First-principles data

compound & symmetry & functional & remark & result \\
\hline
AgS & Cmce & r2SCAN+rVV10 & - & conventional cell volume 330.4 Å³; number of formula units Z 8 \\
cubic MoTi & #221 & r²SCAN & - & unit-cell volume (Z = 1) 31.38 Å³ \\
rocksalt NSc & - & GGA-PBEsol & - & unit cell volume 89.47 Å³; number of formula units Z 4 \\
monoclinic Cl2Hg3O2 & #14 & GGA-PBE & - & conventional cell volume (Z = 2) 293.4 Å³ \\
Ca2LiGa3Al4 & P-4m2 & mBEEF & - & unit cell volume 199.3 Å³; number of formula units Z 1; volume per atom 19.93 Å³ \\
tetragonal Mo2Ta5 & #139 & r²SCAN & - & conventional cell volume 241.6 Å³; number of atoms in the cell 14; volume per atom 17.26 Å³ \\
tetragonal ClOY & #129 & DFT-LDA & - & conventional cell volume (6 atoms) 95.00 Å³ \\
hexagonal Ni3Rh5 & #187 & r²SCAN & - & unit cell volume 103.0 Å³; number of formula units Z 1 \\
NaCl-type GaTe & - & r²SCAN & - & unit cell volume 201.3 Å³; number of atoms in the cell 8; volume per atom 25.16 Å³ \\
monoclinic AcAs4K2LaLi4 & #12 & PET-MAD-S 1.6 (machine-learned potential) & - & cell volume 604.5 Å³; number of formula units Z 2 \\
rhombohedral O9Se4 & #148 & optB88-vdW & - & volume of the unit cell (hexagonal axes, 78 atoms) 992.0 Å³; volume per atom 12.72 Å³ \\
tetragonal BInNiRh2 & #123 & r²SCAN & - & unit cell volume (5 atoms) 65.60 Å³; volume per atom 13.12 Å³ \\
tetragonal Fe3NNa & #99 & r²SCAN & - & unit cell volume 60.75 Å³; number of atoms in the cell 5 \\
trigonal AlC2MoNb2 & #156 & GGA-PBEsol & - & volume of the conventional unit cell 154.3 Å³; number of atoms in the cell 12 \\
monoclinic AlAs4Ga3 & #6 & DFT-LDA & - & cell volume V 178.7 Å³; number of formula units Z 1 \\
rhombohedral BiSeTeTl & #160 & GGA-PBEsol & - & unit cell volume (hexagonal axes) 374.8 Å³; number of atoms in the cell 12 \\
orthorhombic Ag2AlBaS4 & #23 & vdW-DF-C09 & - & unit cell volume (Z = 2) 356.4 Å³ \\
hexagonal CHfSV & #187 & r²SCAN & - & cell volume V (Z = 2) 104.5 Å³ \\
monoclinic Ba9Pd & #11 & r²SCAN & - & unit cell volume (20 atoms) 1208 Å³ \\
tetragonal BaNd2O5Zn & #140 & DFT-LDA & - & unit cell volume (36 atoms) 503.3 Å³; volume per atom 13.98 Å³ \\
YbAs & Fm-3m & DFT-LDA & - & unit-cell volume 177.8 Å³; number of atoms in the cell 8; volume per atom 22.22 Å³ \\
cubic NbO3Sr & - & CHGNet 0.3.0 (machine-learned potential) & - & volume of the conventional unit cell 68.29 Å³; number of atoms in the cell 5 \\
orthorhombic CoNiTa4 & #67 & GGA-PBEsol & - & unit cell volume 363.2 Å³; number of atoms in the cell 24; volume per atom 15.13 Å³ \\
orthorhombic AsGa4PSb2 & #38 & TM & doubtful: the cell isn't fully relaxed & conventional cell volume 392.9 Å³; number of formula units Z 2 \\
cubic AgIrPb2 & #225 & r²SCAN & - & cell volume V 335.8 Å³; number of formula units Z 4 \\
orthorhombic K5Na24 & #65 & r²SCAN & - & volume of the conventional unit cell (58 atoms) 2612 Å³ \\
Fe3Ti2O8 & C2/m & r²SCAN & - & cell volume V (Z = 2) 288.3 Å³ \\
Cs2WBr6 & Fm-3m & r²SCAN & - & unit cell volume (Z = 4) 1249 Å³; volume per atom 34.69 Å³ \\
gamma′-GaNi3 & - & DFT-LDA & - & unit cell volume (Z = 1) 42.48 Å³; volume per atom 10.62 Å³ \\
tungstenite (S2W) & #194 & vdW-DF3-opt2 & - & unit-cell volume 107.3 Å³; number of atoms in the cell 6; volume per atom 17.88 Å³ \\
monoclinic C3Cr2Hf2 & #12 & PET-OMat-S (machine-learned potential) & - & unit cell volume (Z = 2) 162.9 Å³ \\
orthorhombic BeLiP & #62 & r2SCAN+rVV10 & - & unit cell volume 148.1 Å³; number of atoms in the cell 12; volume per atom 12.34 Å³ \\